Simulation summary

compound, symmetry, functional, cell volume V [Å³], number of atoms in the cell, volume per atom [Å³]
tetragonal CdSiTe3, P42/mnm, r2SCAN+rVV10, 695.2, 20, 34.76